Calculations on the strontium zirconium manganese oxide Sr2ZrMnO6 (space group P4/mmm) with PBE (remark: not the ground state) yield a total magnetic moment of 3.02 μB per formula unit.
Calculations on the calcium zirconium oxide CaZr2O5 (space group Cmcm) with r2SCAN yield a total magnetic moment of 0.00 μB per formula unit.
Calculations on the copper iron chromium sulfide CuFeCr4S8 (space group F-43m) with PBEsol (remark: not the ground state) yield a total magnetic moment of 14.77 μB per formula unit.
With r2SCAN, we obtain for ReIr intermetallic (space group P-6m2) a total magnetic moment of 0.00 μB per formula unit.
With SCAN+rVV10, we obtain for Mg6Co2Ag intermetallic (space group P-3m1) (remark: another spin order may be lower) a total magnetic moment of 3.20 μB per formula unit.
With HSE06, we obtain for VBiO3 (space group Pnma) (remark: another spin order may be lower) a total magnetic moment of 2.0 μB per formula unit.
With r2SCAN, we obtain for SrLa2Se4 (space group I-42d) a total magnetic moment of 0.00 μB per formula unit.
Calculations on the potassium lanthanum cerium telluride K3La2CeTe6 (space group C2/m) with r²SCAN+rVV10 yield a total magnetic moment of 1.00 μB per formula unit.
Calculations on ilmenite cadmium metastannate with HSE06 yield a total magnetic moment of 0.00 μB per formula unit.
With r2SCAN, we obtain for Ti8MoIr intermetallic (space group P4/n) a total magnetic moment of 0.00 μB per formula unit.
With MS-B86bl, we obtain for cubic perovskite strontium ferrate(IV) (space group Pm-3m) a total magnetic moment of 3.64 μB per formula unit.
Calculations on Hf6MnAsP (space group P-6) with HSE06 (remark: another spin order may be lower) yield a total magnetic moment of 2.86 μB per formula unit.
Calculations on the iron rhenium silicide Fe2ReSi (space group I4/mmm) with r2SCAN yield a total magnetic moment of 0.00 μB per formula unit.
Calculations on Cr2RhPt9 intermetallic (space group P4/mmm) with r2SCAN yield a total magnetic moment of 0.00 μB per formula unit.
Calculations on Ba8Pt2Ag3 intermetallic (space group C2/m) with r2SCAN yield a total magnetic moment of 0.73 μB per formula unit.
Calculations on LaSiAsO6 (space group P312) with r2SCAN yield a total magnetic moment of 0.00 μB per formula unit.
With r²SCAN+rVV10, we obtain for the copper manganese gallium telluride CuMn2GaTe4 (space group I-42m) a total magnetic moment of 0.00 μB per formula unit.
Calculations on Ru3Au5 intermetallic (space group P3m1) with r2SCAN yield a total magnetic moment of 0.00 μB per formula unit.
Calculations on InH2F5 (space group P2_1/m) with HSE06+D3 yield a total magnetic moment of 0.00 μB per formula unit.
Calculations on the strontium bismuth ruthenium oxide Sr2Bi3RuO12 (space group C2/m) with r2SCAN yield a total magnetic moment of 0.00 μB per formula unit.
With BLYP, we obtain for L10 titanium aluminide a total magnetic moment of 0.00 μB per formula unit.
Calculations on the calcium titanium oxide Ca2TiO4 (space group P4_122) with r2SCAN yield a total magnetic moment of 0.00 μB per formula unit.
With r²SCAN+D3(BJ)+SOC, we obtain for 2H-vanadium diselenide (remark: other calculations of this phase find no net moment) a total magnetic moment of 1.00 μB per formula unit.
Calculations on the sodium strontium oxide Na2Sr3O4 (space group R-3m) with r²SCAN+rVV10 yield a total magnetic moment of 0.00 μB per formula unit.